PuNiIr (Imma) by r2SCAN → interband contribution to ε_2 at 3 eV 18, interband contribution to ε_2 at 5 eV 9.4
TiPd6Zn5 (P2/m) by r2SCAN → interband contribution to ε_2 at 3 eV 13, interband contribution to ε_2 at 5 eV 6.7
BaScPt2Zn (I-4m2) by r2SCAN → interband contribution to ε_2 at 3 eV 13, interband contribution to ε_2 at 5 eV 7.8
Ta2Nb3Ru2 (C2/m) by r2SCAN → interband contribution to ε_2 at 0.5 eV 104, interband contribution to ε_2 at 0.75 eV 69, interband contribution to ε_2 at 1 eV 54, interband contribution to ε_2 at 1.25 eV 44, interband contribution to ε_2 at 1.5 eV 40, interband contribution to ε_2 at 2 eV 31
Sc6Pd5Au (Cmmm) by r2SCAN → interband contribution to ε_2 at 0.5 eV 9.2, interband contribution to ε_2 at 0.75 eV 6.5, interband contribution to ε_2 at 1 eV 13, interband contribution to ε_2 at 1.25 eV 8.0, interband contribution to ε_2 at 1.5 eV 6.5, interband contribution to ε_2 at 2 eV 4.7
LaPt2Ga5 (Immm) by r2SCAN → interband contribution to ε_2 at 0.5 eV 33, interband contribution to ε_2 at 0.75 eV 35, interband contribution to ε_2 at 1 eV 32, interband contribution to ε_2 at 1.25 eV 29, interband contribution to ε_2 at 1.5 eV 27, interband contribution to ε_2 at 2 eV 23